Computed values

With PBEsol, with HSE06's band energies, we obtain for B1 Cu2 In1 Se4 (space group I-4, tetragonal) an acoustic-mode share of the resistance to electron transport, to the nearest 5 percent of 0.00 %, an electron transport lifetime τtr of 120 fs, an electron mobility μe along the most favorable axis, from full electron–phonon matrix elements of 1400 cm² V⁻¹ s⁻¹, a magnitude of the Seebeck coefficient at an electron concentration of 10¹⁸ cm⁻³ in that model of 230 μV/K, an electron density-of-states effective mass (HSE06) of 0.14 m0 and a basal-plane electron mobility (tetragonal, trigonal or hexagonal crystal) of 1400 cm² V⁻¹ s⁻¹. With PBEsol, with HSE06's band energies, we obtain for BiScO3 (space group R3c) an acoustic-mode share of the resistance to electron transport, to the nearest 5 percent of 10 %, an electron transport lifetime τtr of 13 fs, an electron mobility μe along the most favorable axis, from full electron–phonon matrix elements of 28 cm² V⁻¹ s⁻¹, a magnitude of the Seebeck coefficient at an electron concentration of 10¹⁸ cm⁻³ in that model of 500 μV/K, an electron density-of-states effective mass (HSE06) of 1.68 m0 and a basal-plane electron mobility (tetragonal, trigonal or hexagonal crystal) of 26 cm² V⁻¹ s⁻¹. With PBEsol, with HSE06's band energies, we obtain for ordered ZnTe0.5S0.5 (space group P-4m2, tetragonal) an acoustic-mode share of the resistance to electron transport, to the nearest 5 percent of 0.00 %, an electron transport lifetime τtr of 63 fs, an electron mobility μe along the most favorable axis, from full electron–phonon matrix elements of 590 cm² V⁻¹ s⁻¹, a magnitude of the Seebeck coefficient at an electron concentration of 10¹⁸ cm⁻³ in that model of 240 μV/K, an electron density-of-states effective mass (HSE06) of 0.19 m0 and a basal-plane electron mobility (tetragonal, trigonal or hexagonal crystal) of 540 cm² V⁻¹ s⁻¹. With PBEsol, with HSE06's band energies, we obtain for ordered In0.25Ga0.75N (space group P63mc, hexagonal) an acoustic-mode share of the resistance to electron transport, to the nearest 5 percent of 15 %, an electron transport lifetime τtr of 190 fs, an electron mobility μe along the most favorable axis, from full electron–phonon matrix elements of 1900 cm² V⁻¹ s⁻¹, a magnitude of the Seebeck coefficient at an electron concentration of 10¹⁸ cm⁻³ in that model of 230 μV/K, an electron density-of-states effective mass (HSE06) of 0.17 m0 and a basal-plane electron mobility (tetragonal, trigonal or hexagonal crystal) of 1900 cm² V⁻¹ s⁻¹.